Calculated properties

Cd$_2$Zr$_2$NaC [P-3m1] | DFT (r2SCAN) | unit cell volume (6 atoms) 124.6 Å³ | volume per atom 20.77 Å³
AlInMgTe$_4$ [I-4] | rev-vdW-DF2 | cell volume 479.8 Å³ | number of formula units Z 2 | volume per atom 34.27 Å³
TlLa$_2$RbSe$_4$ [P-6m2] | DFT-PBEsol | unit cell volume (Z = 1) 255.2 Å³
TaVW4Mo2 [P-4m2] | DFT-PBEsol | volume of the conventional unit cell 123.7 Å³ | number of formula units Z 1